Simulation summary

GaAl2P3 (Cc, #9) was studied in r2SCAN with spin–orbit coupling, where its undoped carriers of each sign (900 K) equals 8.9e+14 per cm³. Within r2SCAN with spin–orbit coupling, Cd2SnSiAs4 (I-4, #82) (remark: The undoped crystal's own electrons and holes change the coefficient by 10 μV/K or more up to 10¹⁸ per cm³ at 600 K and up to 10¹⁹ at 900 K, and the second set's often at heavier doping and lower temperature too. Those values hang on the gap, and on giving electrons and holes the same relaxation time. r2SCAN usually makes a gap too narrow. HSE06 gives these bands a gap of 0.89 eV) is found to have a undoped carriers of each sign (300 K) of 5.8e+13 per cm³, a undoped carriers of each sign (600 K) of 3.9e+16 per cm³ and a undoped carriers of each sign (900 K) of 5e+17 per cm³. La2OTe2 (Ibam) was studied in HSE06 with spin–orbit coupling, where its undoped carriers of each sign (300 K) equals 7.6e+13 per cm³, its undoped carriers of each sign (600 K) equals 6.8e+16 per cm³ and its undoped carriers of each sign (900 K) equals 9e+17 per cm³. Li6Nb2O7 (P-1, #2) was studied in r2SCAN with spin–orbit coupling (remark: The undoped crystal's own electrons and holes change the coefficient by 10 μV/K or more up to 10¹⁹ per cm³ at 600 K and up to 10²⁰ at 900 K, and the second set's often at heavier doping and lower temperature too. Those values hang on the gap, and on giving electrons and holes the same relaxation time. r2SCAN usually makes a gap too narrow. HSE06 gives these bands a gap of 1.28 eV), where its undoped carriers of each sign (300 K) equals 1.8e+16 per cm³, its undoped carriers of each sign (600 K) equals 3.5e+18 per cm³ and its undoped carriers of each sign (900 K) equals 2.7e+19 per cm³.